Calculated properties

| Crystal | Symmetry | Functional | Result |
|---|---|---|---|
| TaPd₅Ag₂ | No. 69 | DFT-HSE06 | conventional cell volume 503.3 Å³; number of formula units Z 4 |
| LaCoSn₆ | No. 123 | DFT-r2SCAN | conventional cell volume 210.3 Å³; number of atoms in the cell 8 |
| Ba2LaInTe4 | P2/m | r2SCAN+rVV10 | conventional cell volume (8 atoms) 315.0 Å³ |
| BaHfH₆ | No. 12 | DFT-PBEsol | conventional cell volume 148.9 Å³; number of formula units Z 2 |